Computed values

Formula	Symmetry	Functional	Result
FrLaNb<sub>2</sub>O<sub>7</sub>	No. 123	r²SCAN	zz component of the Fr electric-field-gradient tensor in its principal axis system 2.76 ×10²¹ V/m²; electric field gradient asymmetry η at the francium nucleus 0.00; zz component of the La electric-field-gradient tensor in its principal axis system 3.47 ×10²¹ V/m²; electric field gradient asymmetry η at the lanthanum nucleus 0.00; La NQCC (absolute value) 17.3 MHz; frequency of the uppermost La NQR line 3.71 MHz
Hf8Co4As3P	Cm	GGA-PBEsol	DOS near E<sub>F</sub> (about ±0.4 eV) 0.721 states/eV per atom
SrRh3Ge2	P6/mmm	r²SCAN	N_4d(E<sub>F</sub>) of Sr in states/(eV·Sr atom) 0.12; N_4d(E<sub>F</sub>) of Rh in states/(eV·Rh atom) 0.37; N_4s(E<sub>F</sub>) of Ge in states/(eV·Ge atom) 0.026; N_4p(E<sub>F</sub>) of Ge in states/(eV·Ge atom) 0.24
K<sub>2</sub>CuHgF<sub>6</sub>	No. 87	r²SCAN	hull distance 14 meV atom⁻¹; cohesive energy of the solid 3.40 eV per atom; mass density 4.93 g/cm3; formation enthalpy with spin-orbit coupling -2.265 eV per atom
FeCoGaAl	Pmmm	r²SCAN	absorption cross section per particle volume (C<sub>abs</sub>/V) for a small sphere immersed in water, 400 to 700 nm 17 μm²/μm³; absorption cross section per particle volume (C<sub>abs</sub>/V) for a small sphere immersed in water, 700 to 1350 nm 6.2 μm²/μm³
BaNi<sub>2</sub>Sn<sub>2</sub>O<sub>7</sub>	No. 139	HSE	ε<sub>∞</sub> 4.22; index of refraction 2.06; birefringence magnitude 0.011; below-bandgap Fresnel reflectance 0.119; electronic polarizability 18.1 Å³ per formula unit
Y<sub>2</sub>PtZn	No. 225	r²SCAN	reflectance trough wavelength 480 nm; minimum reflectance of the dip 27 %
Sc<sub>4</sub>Ni<sub>2</sub>C<sub>5</sub>	No. 25	r²SCAN	zz component of the Ni electric-field-gradient tensor in its principal axis system 4.71 ×10²¹ V/m²; electric field gradient asymmetry η at the nickel nucleus 0.63; Ni NQCC (absolute value) 18.5 MHz; frequency of the uppermost Ni NQR line 9.81 MHz